compound  space group  case  theory  result  experimental value
SbAs7  P1  -  r²SCAN  density 5.27 g/cm³; energy above competing phases 44 meV/atom; cohesive energy 2.79 eV/atom  -
CdS2O7  P21/c  -  r²SCAN  density 3.15 g/cm³; energy above competing phases 8 meV/atom; cohesive energy 4.09 eV/atom  -
Sr2CoInO5  Ima2  -  r²SCAN  density 5.84 g/cm³; energy above competing phases 88 meV/atom; cohesive energy 4.98 eV/atom; states at Fermi level 0.20 per eV per atom  -
SrCa2FeTe4Cl  I4/mcm  -  GGA-PBE  density 4.73 g/cm³; energy above competing phases 232 meV/atom; cohesive energy 3.55 eV/atom  -
SrLuCuS3  Cmcm  -  r²SCAN  density 5.55 g/cm³; energy above competing phases -46 meV/atom; cohesive energy 5.07 eV/atom  -
LiCoN  Pmma  -  r²SCAN  density 4.14 g/cm³; energy above competing phases 88 meV/atom; cohesive energy 3.88 eV/atom  -
LiPt2  Fm-3m  -  r²SCAN  density 15.24 g/cm³; cohesive energy 4.37 eV/atom; states at Fermi level 0.68 per eV per atom  -
Na2CdSn  P63/mmc  -  rev-vdW-DF2  density 4.19 g/cm³; energy above competing phases -39 meV/atom; states at Fermi level 0.08 per eV per atom  -
Nb2FeB2  Pbam  -  r²SCAN  density 7.61 g/cm³; cohesive energy 6.63 eV/atom; states at Fermi level 0.268 per eV per atom  -
ScFeCo2B2  Cmmm  -  GGA-PBE  density 6.42 g/cm³; energy above competing phases 19 meV/atom; cohesive energy 5.76 eV/atom; states at Fermi level 0.76 per eV per atom  -
TlPr2CuO6  P21/c  -  r²SCAN  density 8.09 g/cm³; energy above competing phases 72 meV/atom  -
Ra2CuHg  R3m  -  r²SCAN  density 6.86 g/cm³; energy above competing phases 69 meV/atom; cohesive energy 2.02 eV/atom; states at Fermi level 0.77 per eV per atom  -
Pt2TiO6  P42/mnm  nonmagnetic calculation  r²SCAN+U  density 9.16 g/cm³  -
chair graphane (CH)  -  -  r²SCAN+rVV10  density 1.70 g/cm³; cohesive energy 5.14 eV/atom  -
CrSeBr  P42/mmc  -  r²SCAN+rVV10  density 5.09 g/cm³; energy above competing phases 25 meV/atom; cohesive energy 3.57 eV/atom  -
chalcopyrite LiGaSe2  -  -  rev-vdW-DF2  density 4.14 g/cm³; energy above competing phases -64 meV/atom  LiGaSe2 (Pna21): density 4.24 g/cm³ (single crystal, calculated from X-ray cell)
NaNpO3  Im-3  -  r²SCAN  density 7.24 g/cm³; energy above competing phases 72 meV/atom; cohesive energy 5.70 eV/atom  -
ordered Cs0.75K0.25F  Pm-3m  -  GGA-PBEsol  density 4.274 g/cm³; mean distance to the nearest neighbour 2.922 Å; lattice constant a 5.845 Å; mean distance from Cs to its 6 nearest neighbours 2.922 Å; mean distance from K to its 6 nearest neighbours 2.922 Å  -
Ba2ZnP2  Ibam  -  r²SCAN+rVV10  density 4.73 g/cm³; energy above competing phases -46 meV/atom; cohesive energy 3.76 eV/atom  -
Lu2MgHfO6  R3  -  r²SCAN  density 8.65 g/cm³; cohesive energy 6.98 eV/atom  -
CaCdC2O6  R-3  -  GGA-PBEsol  density 3.823 g/cm³; mean distance to the nearest neighbour 1.500 Å; lattice constant a 4.987 Å; lattice constant c 16.49 Å; mean distance from Ca to its 6 nearest neighbours 2.342 Å; mean distance from Cd to its 6 nearest neighbours 2.305 Å  -
PH3S  P-1  -  r²SCAN+rVV10  density 1.51 g/cm³; energy above competing phases 33 meV/atom; cohesive energy 2.81 eV/atom  -
FeCl3  C2/m  -  r²SCAN+rVV10  density 2.91 g/cm³; energy above competing phases 40 meV/atom; cohesive energy 3.33 eV/atom  FeCl3 (R-3): density 2.9 g/cm³ (given as specific gravity), cohesive energy 3.05 eV per atom (heats of formation)
TlAgSe  Pnma  -  GGA-PBE  density 8.53 g/cm³; energy above competing phases -3 meV/atom; cohesive energy 2.63 eV/atom  density 8.93 g/cm³ (TiNiSi type, X-ray diffraction)